First-principles data

CdZn2S2Se (space group C222)
functional: PBEsol
unit cell volume: 236.5 Å³
number of atoms in the cell: 12

Zr3C2N (space group P6_322)
functional: PBEsol
unit cell volume (Z = 2): 148.9 Å³